Computed values

- NiRh6Cu (space group C2/m): r2SCAN shear modulus G 124 GPa, E 319 GPa, Poisson ratio (ν) 0.29, density ρ 11.7 g/cm³, bulk modulus 254 GPa, universal anisotropy index A^U 0.48
- ScNb4Cu (space group P4/mmm): PBEsol (remark: without LO-TO splitting) top zone-centre optical mode 226 cm^-1
- Ba2Mg(BO3)2 (space group R-3m), substitutional beryllium on the boron site: r2SCAN with HSE06 band edges (remark: further charges may be stable) zero-phonon line energy E_ZPL for capture of an electron by the defect with charge 0 5.28 eV, relaxation energy E_rel (electron capture, initial charge 0) 1.22 eV, mean energy of the phonons coupled to electron capture by a center of charge 0 65 meV, lower-bound Huang-Rhys factor for capture of an electron by the defect with charge 0 18.8, classical barrier height Eb for radiationless electron capture at defect charge 0 3.36 eV, emission peak energy for radiative electron capture in charge state 0 4.06 eV
- K4Pu3ZrS8 (space group R-3m): r2SCAN+rVV10 K 3p orbital occupancy per atom 6.0, EF-referenced center of mass of the occupied K 3p partial DOS -15.09 eV, Pu 6d orbital occupancy per atom 2.0, Pu 5f orbital occupancy per atom 5.4, EF-referenced center of mass of the occupied Pu 5f partial DOS -1.04 eV, Zr 4d orbital occupancy per atom 2.6
- ZrNi5Zn7 (space group Imm2): r2SCAN zirconium electric field gradient (Vzz) 3.07 ×10²¹ V/m², EFG asymmetry parameter η at the Zr site 0.51, magnitude of the Zr quadrupole coupling constant 13.1 MHz, highest NQR transition frequency for Zr 3.75 MHz
- Cr3(PO4)2 (space group P21/c), temperature: 600 K: r2SCAN+U phononic part of the thermal conductivity 3.2 W/m·K, isotope-pure lattice thermal conductivity (LTC) 3.2 W/m·K, polycrystalline lattice thermal conductivity (100 nm grain size) 2.7 W/m·K, lattice thermal diffusivity αL 1.0 mm²/s, isochoric heat capacity Cv 3.07 MJ/(m³ K), anharmonic linewidth/frequency (heat-capacity-weighted, %) 3.4
- LiAc2SbO6 (space group C2/m): r2SCAN energy above the convex hull 0.0 meV/atom, cohesive energy 5.69 eV atom⁻¹, density ρ 8.51 g/cm³, formation enthalpy with spin-orbit coupling -2.861 eV atom⁻¹
- Ta2WO8 (space group Cm): r2SCAN density of states within about 0.4 eV of the Fermi energy 0.066 states/eV per atom
- Sc2Pt4Ga3 (space group C2/m): r2SCAN ⟨V_Bader⟩(Sc) 10.1 Å3, ⟨V_Bader⟩(Pt) 22.5 Å3, ⟨V_Bader⟩(Ga) 14.1 Å3
- IrAgCu2Al4 (space group Cmm2): PET-OMat-S (machine-learned potential) wavenumber of the lowest-lying optical phonon at the Brillouin zone centre (negative if imaginary) 58.77 cm^-1
- RhSn2/6H-SiC (0001) Schottky contact: r2SCAN with HSE06 band edges (remark: this method failed its lab check) electron barrier height 1.20 eV, hole barrier height 1.71 eV
- Ga2Ti7O6 (space group C2/m), dilute V solute: r2SCAN (remark: it replaces Ti) enthalpy of dissolution per solute atom at saturation 0.24 eV, solute relaxation volume -0.5 Å³ per solute atom, impurity magnetic moment 1.6 Bohr magnetons
- Rb2CdH4 (space group Pnma): r2SCAN energy above the convex hull 0.0 meV/atom, cohesive energy 1.94 eV atom⁻¹, density ρ 3.33 g/cm³
- Y2AgCuO4 (space group P-6m2), electron transport: HSE06 + SOC (S²σ/τ)_max at T = 300 K 3.6 ×10¹⁰ W/(m K² s), (S²σ/τ)_max at T = 600 K 8.2 ×10¹⁰ W/(m K² s), (S²σ/τ)_max at T = 900 K 16 ×10¹⁰ W/(m K² s)
- Sn2Ge2SeTe3 (space group Pm), +1.6% uniaxial deformation along [010]: rev-vdW-DF2 (remark: doubtful: the gap is so narrow that the bands may be inverted) hole effective mass (harmonic mean over directions) 0.224 m₀
- Yb(IO3)3·2H2O (space group P-1): r2SCAN+rVV10 ratio of bulk to shear moduli (K/G) 1.59, longitudinal acoustic velocity 3.44 km s⁻¹, S-wave velocity VS 2.01 km s⁻¹, average sound velocity 2.23 km s⁻¹, θ_Debye 289 K, κL,min 0.79 W/m·K
- Ba2InSe4 (space group P-1): r2SCAN+rVV10 normalized first moment of the occupied Se 4p projected density of states about the VBM -1.77 eV
- TiV2Mn (space group Immm): PBEsol density of states within about 0.4 eV of the Fermi energy 1.028 states/eV per atom
- In2TeO6 (space group P321), temperature: 300 K: r2SCAN median free path of the heat carriers 96 nm, median phonon group velocity (heat-carrying modes) 3.0 km s⁻¹, median lifetime of the phonons responsible for heat conduction 26 ps
- Ti2NiAl (space group I4/mmm): r2SCAN bulk modulus B0 136 GPa
- monoclinic KClO3: vdW-DF2 ΔEf -0.8 eV atom⁻¹; vs experimental value: formation enthalpy = -391 kJ/mol, or -0.81 eV/atom (298 K)
- La2MnCuAs2O2 (space group P-4m2), temperature: 600 K: r2SCAN phonon frequency below which 50% of the heat is carried 59 cm^-1, phonon frequency below which 90% of the heat is carried 350 cm^-1
- Zr3BeB5 (space group Cmcm): r2SCAN bulk modulus B0 220 GPa
- LaZnGa (space group Imma): PBEsol ΔEf -0.5 eV atom⁻¹
- MgCd3O4 (2 1 0) surface (space group P-43m), outermost layer a half layer of Cd, subsurface O, Mg (out of MgCd) and O, from the bulk band edges: HSE06 surface ionization potential (IP) 6.0 eV
- Ag2NiF6 (space group P42/mnm): r2SCAN+U density ρ 5.39 g/cm³
- In4As3Se (space group I-42m): r2SCAN+rVV10 bulk modulus B0 51 GPa
- EuPt4Ge12 (space group Im-3): r2SCAN mean atoms-in-molecules (AIM) charge on Eu 1.44 e, mean atoms-in-molecules (AIM) charge on Pt -0.99 e, mean atoms-in-molecules (AIM) charge on Ge 0.21 e
- H-type La2Si2O7 (space group P-1), (100) surface, ending in O over Si, O, LaO, La, 6 O, LaSi, 2 Si and O, from the bulk band edges: r2SCAN CBM depth below vacuum 2.0 eV
- Hf4TeSe7 (space group P3m1): r2SCAN+rVV10 ΔEf -1.5 eV atom⁻¹
- ErMo(CN)8·4H2O (space group P4/nmm): HSE06 (remark: 4f levels left out) calculated direct band gap 2.40 eV
- DyCu4Ag (space group F-43m): phonons alone in r2SCAN, at 300 K r2SCAN electron mean free path at 300 K 7.6 nm